Pd₃PtSr₄ (Pmm2, No. 25)
functional: r2SCAN
resistivity–mean free path product along the worst axis: 124 ×10⁻¹⁶ Ω m²

AcMnAsO6 (P312)
functional: r2SCAN+U
electron effective mass for density of states calculations: 9.1 m0
conduction band effective density of states N_c at room temperature: 6.9e+20 cm^-3
E(next same-spin CB) − E(lowest CB): 0.12 eV
hole effective mass m_h*: 9.0 m0
density-of-states mass m_d* for holes: 10 m0
effective density of states in the valence band at room temperature: 8e+20 cm^-3

BaCaPb (Pnma), electrons
functional: r2SCAN+SOC
remark: The undoped crystal's own electrons and holes change the coefficient by 10 μV/K or more up to 10¹⁹ per cm³ at 600 K and up to 10²⁰ at 900 K, and the second set's often at heavier doping and lower temperature too. Those values hang on the gap, and on giving electrons and holes the same relaxation time. r2SCAN usually makes a gap too narrow
thermoelectric power at room temperature and a carrier density of 1e+18 cm⁻³: -377 uV/K
thermoelectric power at room temperature and a carrier density of 1e+19 cm⁻³: -189 uV/K
thermoelectric power at room temperature and a carrier density of 1e+20 cm⁻³: -61 uV/K
thermoelectric power at room temperature and a carrier density of 1e+21 cm⁻³: -51 uV/K

Sr4Cu3Au (Pmm2)
functional: r2SCAN
bulk modulus: 32 GPa

Bi₃In₅S₁₂ (C2/m, No. 12), interstitial S
functional: r2SCAN with HSE06 band edges
remark: further charges may be stable
full width at half maximum of the emission band at room temperature for electron capture at charge +1: 0.28 eV

CsSrNpCl6 (P-31c)
functional: r2SCAN+rVV10 shifted to the HSE06 gap
ordinary refractive index at 589 nm: 1.62
refractive index for 589 nm light polarised parallel to the c-axis: 1.59

Cu2SbTe2 (P63/mmc)
functional: r2SCAN+rVV10
single-crystal elastic constant C11: 100 GPa
single-crystal elastic constant C12: 50.7 GPa
single-crystal elastic constant C13: 25.1 GPa
single-crystal elastic constant C33: 53.3 GPa
single-crystal elastic constant C44: 10.4 GPa

CaCuScSeTe₂ (Cmcm, No. 63), hole carriers
functional: HSE06+SOC
maximum S²σ/τ at room temperature: 4.4 ×10¹⁰ W/(m K² s)
maximum S²σ/τ at 600 K: 14 ×10¹⁰ W/(m K² s)
maximum S²σ/τ at 900 K: 25 ×10¹⁰ W/(m K² s)

CHf₂N₄ (P3̄m1, No. 164), Ni substitutional on Hf
functional: r2SCAN with HSE06 band edges
ε(−1/−2) − E_v: 1.49 eV
E_c − ε(−1/−2): 2.05 eV
ε(−2/−3) − E_v: 2.98 eV
E_c − ε(−2/−3): 0.57 eV
ε(−3/−4) − E_v: 3.51 eV

Ag2TeI6 (R-3)
functional: rVV10
hole effective mass (harmonic mean over directions): 0.901 m0
G_VRH: 8.16 GPa
Young's modulus (Voigt–Reuss–Hill average): 21.72 GPa
elastic modulus C11: 36.46 GPa
elastic modulus C12: 17.43 GPa

Cu2NiGe (I4/mmm)
functional: r2SCAN
Cu 3d projected DOS at the Fermi level (states/eV per Cu atom): 0.10
Ni 3d projected DOS at the Fermi level (states/eV per Ni atom): 0.42
Ge 4s projected DOS at the Fermi level (states/eV per Ge atom): 0.071
Ge 4p projected DOS at the Fermi level (states/eV per Ge atom): 0.34

zinc blende gallium antimonide, He interstitial migration, neutral charge state
functional: CCSD(T) embedded in RPA+
remark: The region's orbitals weren't clearly set apart from the rest in both structures, so the two regions may not be alike
energy barrier for migration in three dimensions: 0.58 eV

indium(III) oxide (In₂O₃) (Pbca, No. 61), (011) slab, outermost layer a half layer of O, subsurface In (out of In₂O), InO (out of In₂O), a half layer of O and In, from the bulk band edges
functional: HSE06
surface electron affinity χ: 4.70 eV
experiment: In2O3 (Ia-3): surface electron affinity 4.5 eV

AlO₆Pt₂ (P4₂/mnm, No. 136)
functional: r2SCAN
V/N: 10.2 Å3/atom

RbMgPuCl6 (P-31c)
functional: r2SCAN+rVV10
magnitude of the spin contribution to the plutonium magnetic moment in the presence of SOC: 4.55 Bohr magnetons
net spin magnetic moment including spin–orbit interaction: 4.86 μB per formula unit

SnTaTi₂ (Cmcm, No. 63)
functional: r2SCAN
G: 64 GPa
elastic modulus: 168 GPa

CuO₆PtSr₃ (C2/c, No. 15), T = 600 K
functional: r2SCAN
lattice thermal conductivity (κ_l) along [100]: 2.9 W/(m·K)
κ_ph ∥ b: 2.0 W/(m·K)
lattice thermal conductivity along the c axis: 3.0 W/(m·K)

PTaTi (Pnma, No. 62)
functional: PBEsol
density of electronic states g(E) within roughly 0.4 eV on either side of the Fermi level: 0.415 states/eV per atom

rutile germania, Sb substitutional on Ge neighboring a vacancy on the Ge sublattice
functional: HSE06
remark: the host may rearrange around Sb_Ge–v_Ge(+3); a lower state of Sb_Ge–v_Ge(+3) may be missing; v_Ge(0) can rearrange into a lower defect; the host may rearrange around v_Ge(0); v_Ge can rearrange into a lower defect
pairing energy (Sb_Ge• + V_Ge× + 2 h⁺ → (Sb_Ge-V_Ge)•••, positive means attraction): 1.53 eV

B₄TaY (P6/mmm, No. 191)
functional: r2SCAN, harmonic
r2SCAN wavenumber of the lowest Γ-point optical phonon (negative when imaginary): 170 cm⁻¹
highest Γ-point phonon frequency without LO-TO splitting (r2SCAN): 775 cm⁻¹
lowest r2SCAN phonon frequency at zone-boundary points q = G/2 (negative if imaginary): 93 cm⁻¹
most negative vibrational frequency with the r2SCAN meta-GGA (0 if all frequencies are real): 0 cm⁻¹
maximum phonon energy ħω_max (r²SCAN): 795 cm⁻¹
r²SCAN mean phonon frequency: 470 cm⁻¹

Ni₂Si₃ (Immm, No. 71), fixed Al₃Ni₂ cell
functional: PBEsol
lowest zone-centre optic mode frequency (negative when imaginary): 65.12 cm⁻¹

Ca₃Se₄Sn (Pm3̄m, No. 221)
functional: HSE06
calculated minimum direct band gap: 0.32 eV
bandgap calculated with spin–orbit coupling (SOC): 0.00 eV

Co₄Cu₃MgO₁₂ (Im3̄, No. 204)
functional: r2SCAN+U
number of 3d electrons per copper atom in filled states: 9.1
normalized first moment of the occupied Cu 3d projected density of states about E_F: -4.17 eV
number of 3d electrons per cobalt atom in filled states: 7.1
normalized first moment of the occupied Co 3d projected density of states about E_F: -2.85 eV
number of 2p electrons per oxygen atom in filled states: 5.0
normalized first moment of the occupied O 2p projected density of states about E_F: -3.58 eV

AgF₃Li₂ (P3̄m1, No. 164)
functional: r2SCAN
V/N: 9.9 Å3/atom